Crystal	Symmetry	System	Theory	Phonon frequency at 50% of cumulative κ_lat (grain size 100 nm) [cm^-1]	Phonon frequency at 90% of cumulative κ_lat (grain size 100 nm) [cm^-1]
O8 P2 Sr1 Ti1	#15	absolute temperature 300 K	DFT-r2SCAN	79	393
Cl1 Eu1 O3 Ti1	#12	absolute temperature 300 K	DFT-r2SCAN	75	291